{"compound": "GaNaF4", "space_group": "I-4m2, #119", "method": "PBE", "cell volume V (Z = 2) [Å³]": 169.5}
{"compound": "PtLa", "space_group": "Cmcm, #63", "method": "LAK", "cell volume V (8 atoms) [Å³]": 215.7}
{"compound": "platinum", "method": "MS2", "cell volume V [Å³]": 59.54, "number of atoms in the cell": 4}
{"compound": "PtZrSe2Te2", "space_group": "Pm, #6", "method": "HSE06+D3(BJ)", "cell volume V (Z = 1) [Å³]": 140.7}
{"compound": "Sr2V2O7", "space_group": "C2/m", "method": "r2SCAN", "cell volume V [Å³]": 361.7, "number of atoms in the cell": 22, "volume per atom [Å³]": 16.44}
{"compound": "TaNb2S2Se4", "space_group": "P3m1", "method": "r²SCAN+rVV10", "cell volume V [Å³]": 191.3, "number of formula units Z": 1}
{"compound": "In3MgBa2", "space_group": "Cm, #8", "method": "r²SCAN+rVV10", "cell volume V [Å³]": 388.7, "number of formula units Z": 2}
{"compound": "antifluorite dipotassium monosulfide", "method": "r²SCAN+D3(BJ)", "cell volume V [Å³]": 392.2, "number of formula units Z": 4}
{"compound": "Hf3BN2", "space_group": "Cmcm, #63", "method": "r2SCAN", "cell volume V [Å³]": 288.2, "number of atoms in the cell": 24, "volume per atom [Å³]": 12.01}
{"compound": "SnSc3", "space_group": "P63/mmc, #194", "method": "HSE06", "cell volume V (Z = 2) [Å³]": 182.9}
{"compound": "Mg7SnO8", "space_group": "R-3m", "method": "r2SCAN", "cell volume V (hexagonal axes) [Å³]": 478.3, "number of atoms in the cell": 48}
{"compound": "C6H16Br6N4O4Re", "space_group": "P-1, #2", "method": "r²SCAN+rVV10", "cell volume V [Å³]": 466.2, "number of formula units Z": 1}
{"compound": "Pd12Ni3Cr", "space_group": "P4/mmm, #123", "method": "r2SCAN", "cell volume V [Å³]": 227.0, "number of atoms in the cell": 16}
{"compound": "H2Hg2SiO5", "space_group": "Imm2, #44", "method": "PBEsol", "cell volume V (40 atoms) [Å³]": 580.1}
{"compound": "Nb3Sb2Te5", "space_group": "I-43m, #217", "method": "r²SCAN+rVV10", "cell volume V (40 atoms) [Å³]": 956.4}
{"compound": "Os3Ta", "space_group": "Pm-3m, #221", "method": "vdW-DF3-opt2", "cell volume V (4 atoms) [Å³]": 59.75}
{"compound": "PdAuSb2", "space_group": "P-3m1", "method": "r2SCAN", "cell volume V [Å³]": 88.87, "number of atoms in the cell": 4}
{"compound": "TaNi5", "space_group": "F-43m", "method": "SOGGA", "cell volume V (24 atoms) [Å³]": 272.7}
{"compound": "PbSc23Se24S24", "space_group": "P1", "method": "r2SCAN", "cell volume V (144 atoms) [Å³]": 3132}
{"compound": "GaB2As3", "space_group": "Imm2", "method": "rVV10", "cell volume V (12 atoms) [Å³]": 205.3}
{"compound": "Pt2ZrSe6", "space_group": "P-3m1, #164", "method": "HSE06+D3(BJ)", "cell volume V (Z = 1) [Å³]": 186.9}
{"compound": "Zn2Pt4ZrHf", "space_group": "P4/mmm, #123", "method": "r2SCAN", "cell volume V [Å³]": 128.2, "number of formula units Z": 1, "volume per atom [Å³]": 16.02}
{"compound": "Ni6PdCo2Fe3", "space_group": "Pm, #6", "method": "EAM (force field)", "cell volume V [Å³]": 138.0, "number of formula units Z": 1}
{"compound": "Sn2Cd6Se6TeS", "space_group": "Imm2", "method": "r2SCAN", "cell volume V (32 atoms) [Å³]": 779.8, "volume per atom [Å³]": 24.37}